Simulation summary

V3CrC (C2/m) was studied in r²SCAN, where its unit cell volume equals 231.8 Å³ and its number of atoms in the cell equals 20.
Within r²SCAN, Co$_2$Ni$_6$Pd (No. 12) is found to have a unit cell volume (Z = 2) of 200.0 Å³ and a volume per atom of 11.11 Å³.
O$_3$PbS (No. 11) was studied in GGA-PBE, where its unit cell volume equals 154.9 Å³ and its number of formula units Z equals 2.
Within r²SCAN, CaMgP$_2$Sr (No. 36) is found to have a unit cell volume (Z = 4) of 497.4 Å³.
Within BLYP, santarosaite (B$_2$CuO$_4$) is found to have a unit cell volume of 783.7 Å³ and a number of atoms in the cell of 84.
MoN$_5$Ti$_4$ (No. 166) was studied in MACE-MPA-0 (machine-learned potential), where its unit cell volume (hexagonal axes) equals 291.1 Å³, its number of formula units Z equals 3 and its volume per atom equals 9.703 Å³.
Within r2SCAN+U, ZnMnF5 (C2/c) is found to have a unit cell volume (Z = 4) of 353.9 Å³.
Nb4C3 (R-3m) was studied in MACE-MPA-0 (machine-learned potential), where its unit cell volume (hexagonal axes) equals 264.8 Å³, its number of atoms in the cell equals 21 and its volume per atom equals 12.61 Å³.
Within optB88-vdW, AsGaInP (No. 31) is found to have a unit cell volume of 203.9 Å³ and a number of formula units Z of 2.
B2 AlNi was studied in PET-OMat-S (machine-learned potential), where its unit cell volume (Z = 1) equals 24.03 Å³.
Within MACE-MPA-0 (machine-learned potential), Al$_2$AsP (No. 156) is found to have a unit cell volume of 176.8 Å³ and a number of formula units Z of 2.
S$_{24}$Ti$_{13}$ (No. 2) was studied in r²SCAN, where its unit cell volume (Z = 1) equals 712.6 Å³ and its volume per atom equals 19.26 Å³.